First-principles data

La$_{4}$GeAs$_{2}$S [No. 10]
functional: r2SCAN+rVV10
absorption cross section per unit volume of a small sphere in water from 400 to 700 nm: 13 μm²/μm³
absorption cross section per unit volume of a small sphere in water from 700 to 1350 nm: 7.8 μm²/μm³

InF [No. 129]
functional: r2SCAN+SOC
remark: The undoped crystal's own electrons and holes change the coefficient by 10 μV/K or more up to 10²¹ per cm³ at 300 K, up to 10²¹ at 600 K and up to 10²¹ at 900 K, and the second set's often at heavier doping and lower temperature too. Those values, of which some even have their sign reversed, hang on the overlap, and on giving electrons and holes the same relaxation time. r2SCAN can close a real gap. HSE06 gives these bands no gap
S$_{a}$ (undoped, 300 K): -11 μV K⁻¹
S$_{a}$ (undoped, 600 K): -21 μV K⁻¹
S$_{a}$ (undoped, 900 K): -31 μV K⁻¹
thermopower S (undoped, c direction, 300 K): 4 μV K⁻¹
thermopower S (undoped, c direction, 600 K): 9 μV K⁻¹
thermopower S (undoped, c direction, 900 K): 13 μV K⁻¹

BaRh$_{2}$Ga [No. 166]
functional: r²SCAN
average interband ε₂ between 800 and 2500 nm: 20

EuZnGe [No. 194]
functional: r²SCAN
shear modulus μ: 44.4 GPa
E-modulus: 105 GPa

MnPtHfO$_{6}$ [No. 102]
functional: r2SCAN+U
EFG V$_{zz}$ (Mn): 1.97 ×10²¹ V/m²
Mn quadrupolar asymmetry parameter η$_{Q}$: 0.88
abs(C$_{Q}$) for Mn: 15.7 MHz
highest-frequency Mn NQR line: 4.23 MHz
EFG V$_{zz}$ (Hf): -12.5 ×10²¹ V/m²
Hf quadrupolar asymmetry parameter η$_{Q}$: 0.89

Ag$_{2}$InTeSe$_{4}$ [No. 119]
functional: r²SCAN
unscreened Drude plasma frequency ħω_p: 4.53 eV
minimum unscreened plasma energy over polarizations: 1.45 eV
lowest plasmon frequency: 15.66 eV
solar absorptance of an opaque sample: 41 %
spectral width of the hyperbolic regime: 0.34 eV

Sb$_{2}$Te$_{5}$ [No. 12]
functional: HSE
theoretical smallest valence-to-conduction band separation at the same k-point: 0.73 eV
theoretical electronic band gap E$_{g}$ with SOC included: 0.48 eV
theoretical minimum direct band gap with spin-orbit coupling: 0.59 eV

Pb(OH)I [Pnma], H vacancy, in equilibrium with the phases into which the crystal would decompose
functional: r2SCAN with HSE06 band edges
remark: further charges may be stable
defect formation energy ΔH$_{D}$,q (q = -1, E$_{F}$ = E$_{V}$): 2.23 eV